Calculated properties

r2SCAN+rVV10 gives ZnIn2GeN4 (space group Pmn21) (temperature: 300, grain: 20) a κ_L along the highest-κ direction at 300 K (r2SCAN, BTE) of 37.88 W/mK, a direction-averaged phonon thermal conductivity of the isotopically pure crystal at 300 K from the Boltzmann transport equation with r2SCAN of 35.95 W/mK, a fractional four-phonon contribution to the inverse lifetime of heat-carrying phonons at 300 K from Boltzmann transport theory at the r2SCAN level of 3.9 %, a κ-weighted median phonon MFP (r2SCAN, BTE, 300 K) of 254.8 nm, an aa component of the lattice thermal conductivity tensor at 300 K (BTE with r2SCAN force constants) of 33.31 W/mK and a b-axis lattice thermal conductivity at 300 K from the Boltzmann transport equation with r2SCAN of 33.08 W/mK.
r2SCAN+rVV10 gives CdInSbSe (space group R3m) a κ_L along the highest-κ direction at 300 K (r2SCAN, BTE) of 6.01 W/mK.